{"compound": "rhombohedral MnTcO3", "space_group": "R-3", "method": "DFT-r2SCAN", "formation energy [eV per atom]": -1.79}
{"compound": "orthorhombic ordered K2.5Li0.5OI", "space_group": "Pbam", "method": "DFT-PBE", "volume per atom [Å³ per atom]": 28.2}